DFT results

1. Ti-Nb-Mn-Al compound Ti₃Nb₂Mn₆Al [P3̄m1]: DFT (r2SCAN) cell volume V (Z = 1) 176.5 Å³